DFT results

Al3In [Pm-3m]
functional: r2SCAN
volume of the conventional unit cell: 73.95 Å³
number of formula units Z: 1

YZr4N4 [I4/m]
functional: r2SCAN+rVV10
volume of the conventional unit cell (18 atoms): 250.6 Å³

SrZn<sub>2</sub>Y [Fm-3m]
functional: LDA
volume of the conventional unit cell (16 atoms): 372.8 Å³

BaMgAsBr [P4/nmm]
functional: TM
volume of the conventional unit cell (Z = 2): 227.9 Å³

ZnSn<sub>2</sub>O<sub>5</sub> [Cmcm]
functional: PBEsol
volume of the conventional unit cell (32 atoms): 430.4 Å³

CsDyZnTe3 [Cmcm]
functional: r2SCAN+D3
volume of the conventional unit cell: 853.4 Å³
number of atoms in the cell: 24

KNaPH [P3m1]
functional: MACE-MPA-0 (machine-learned potential)
volume of the conventional unit cell: 91.65 Å³
number of formula units Z: 1

Cr<sub>2</sub>Fe<sub>4</sub>AlGa [P-4m2]
functional: r2SCAN
volume of the conventional unit cell: 101.0 Å³
number of atoms in the cell: 8

Zn<sub>3</sub>GeP<sub>2</sub>Se<sub>2</sub> [P-4m2]
functional: r2SCAN+rVV10
volume of the conventional unit cell (Z = 1): 168.2 Å³

BaCaW<sub>2</sub>O<sub>8</sub> [I-4]
functional: vdW-DF3-opt2
volume of the conventional unit cell: 358.3 Å³
number of formula units Z: 2

Ag<sub>2</sub>CuAl<sub>3</sub> [P3m1]
functional: PBEsol
volume of the conventional unit cell: 91.98 Å³
number of formula units Z: 1

AuSbMo2O8 [P2]
functional: MACE-MPA-0 (machine-learned potential)
volume of the conventional unit cell (Z = 1): 167.4 Å³

ZrSiC<sub>2</sub> [P6<sub>3</sub>mc]
functional: PBEsol
volume of the conventional unit cell (Z = 2): 104.9 Å³
volume per atom: 13.11 Å³

WSe<sub>2</sub> (tungsten diselenide) [R3m]
functional: PBE
volume of the conventional unit cell (hexagonal axes, 9 atoms): 221.8 Å³

Pb<sub>4</sub>Sn<sub>4</sub>S<sub>4</sub>Te<sub>3</sub>Se [R3m]
functional: PBE
volume of the conventional unit cell (hexagonal axes, 48 atoms): 1440 Å³

NaCl-type barium telluride
functional: r2SCAN
volume of the conventional unit cell (Z = 4): 352.6 Å³